DFT results

B1 Cl2 K1 O3 Zn2 (R32, no. 155), temperature: 300 K by DFT (r2SCAN) -> isochoric volumetric heat capacity 1.55 MJ/(m³ K)